First-principles data

compound, symmetry, method, remark, result
trigonal Fe2Co3Ge, No. 164, PBEsol, -, volume of the conventional unit cell 135.2 Å³; number of atoms in the cell 12
SrIr6In12, R-3m, r2SCAN, -, volume of the conventional unit cell (hexagonal axes) 1239 Å³; number of atoms in the cell 57
3R-NbS2, -, r2SCAN, -, "volume of the conventional unit cell (hexagonal axes, 9 atoms) 186.1 Å³"
tetragonal Nb5CuB3, No. 127, r2SCAN, -, volume of the conventional unit cell 934.6 Å³; number of atoms in the cell 72
Zn4SbPN6, Cm, PET-OMAD-S (machine-learned potential), -, volume of the conventional unit cell 278.9 Å³; number of formula units Z 2; volume per atom 11.62 Å³
ScAl3O6, R32, r2SCAN, -, "volume of the conventional unit cell (hexagonal axes, Z = 6) 555.6 Å³; volume per atom 9.260 Å³"
monoclinic Cs2K2Zn4Sb3P, No. 8, r2SCAN, -, volume of the conventional unit cell 767.9 Å³; number of formula units Z 2
Cu3Se2Cl2, P2/m, r2SCAN, -, volume of the conventional unit cell (Z = 1) 140.1 Å³; volume per atom 20.01 Å³
CoSeS, P3m1, LDA, -, volume of the conventional unit cell 45.66 Å³; number of formula units Z 1
orthorhombic HfSiO4, No. 69, PBE, -, volume of the conventional unit cell 1145 Å³; number of atoms in the cell 48; volume per atom 23.86 Å³
trigonal BiGaTeO6, No. 149, r2SCAN, -, volume of the conventional unit cell (9 atoms) 115.6 Å³; volume per atom 12.85 Å³
SrHf3O6, P4/mmm, PBEsol+U, -, volume of the conventional unit cell 133.6 Å³; number of atoms in the cell 10; volume per atom 13.36 Å³
Rb2TeO2F4, C2/m, PBEsol, -, volume of the conventional unit cell 307.1 Å³; number of formula units Z 2
orthorhombic Ca4Fe6MoO16, No. 42, PBE+U, -, volume of the conventional unit cell (Z = 4) 1893 Å³
Ti4ZnIn3, P4/mmm, r2SCAN, -, volume of the conventional unit cell (Z = 1) 145.4 Å³
trigonal In3NPAs, No. 156, PBE, -, volume of the conventional unit cell 142.0 Å³; number of formula units Z 1
monoclinic Cs3Tl2GaO6, No. 12, PBEsol, -, volume of the conventional unit cell 402.0 Å³; number of atoms in the cell 24
Eu4PtPd, C2/m, r2SCAN, -, volume of the conventional unit cell (12 atoms) 416.3 Å³
hexagonal KTi4O3N2, No. 187, r2SCAN+rVV10, -, volume of the conventional unit cell 105.5 Å³; number of atoms in the cell 10; volume per atom 10.55 Å³
monoclinic Ga2Al2NAs3, No. 8, PBE+D3(BJ), -, volume of the conventional unit cell 317.3 Å³; number of atoms in the cell 16
Be3Hg2ZnS6, P3m1, LC-ωPBE, -, volume of the conventional unit cell 217.5 Å³; number of atoms in the cell 12
triclinic CoNi2Pt6, No. 2, r2SCAN, -, volume of the conventional unit cell (Z = 1) 126.3 Å³
tetragonal HfSnS4, No. 82, LDA, doubtful: it relaxed to a cell whose proportions differ from the given one's by over 8%, volume of the conventional unit cell 305.3 Å³; number of formula units Z 2
monoclinic ReMnGe2, No. 4, r2SCAN, -, volume of the conventional unit cell 234.7 Å³; number of atoms in the cell 16